Simulation summary

[DFT-r2SCAN] K₂ZrO₄ (Cmcm): magnetic moment = 0.00 μB per formula unit
[DFT-r2SCAN] KRbSeO₃ (P-3m1): magnetic moment = 0.00 μB/formula unit
[PBE+U] strontium cobalt rhodium oxide (Sr₆Co₂Rh₃O₁₅) (R32) (remark: another spin order may be lower): net moment = 2.99 μB per formula unit
[DFT-r2SCAN] SrLa2IrO6 (P21/c): total magnetic moment = 0.00 μB per formula unit
[DFT-r2SCAN] potassium silver zirconium telluride (KAgZrTe₃) (Cmcm): magnetic moment = 0.00 μB per formula unit
[DFT-r2SCAN] calcium osmium oxide (Ca₂Os₂O₇) (P3₁21): total magnetic moment per formula unit = 0.01 μB
[DFT-r2SCAN] mercury telluride (HgTe) (P4/mcc): total magnetic moment = 0.00 μB per formula unit
[DFT-PBEsol] iron platinum boride (Fe₃PtB₄) (Imm2) (remark: another spin order may be lower): magnetic moment = 3.44 μB/formula unit
[r2SCAN+U] CoPtO3 (Fdd2): magnetic moment = 3.0 μB/formula unit
[DFT-HSE06] lithium thallium lutetium fluoride (LiTl₂LuF₆) (Fm-3m): magnetic moment per formula unit = 0.00 μB
[r2SCAN+rVV10] CuZrTaSe5 (Cmc21): magnetic moment = 0.00 μB/formula unit
[DFT-r2SCAN] LaTiNbO6 (P3): magnetic moment = 0.00 μB/formula unit
[r2SCAN+rVV10] Bi₂RbBrF₆ (C2/m): total spin moment = 0.00 μB/formula unit
[DFT-r2SCAN] vanadium molybdenum sulfide (VMoS₃) (P2₁/m): net magnetic moment = 0.00 μB per formula unit
[r2SCANh] Al32Ge16SeS15 (P-4): net moment = 0.00 μB/formula unit
[DFT-r2SCAN] Ba2GeO4 (P21/c): magnetic moment = 0.00 μB per formula unit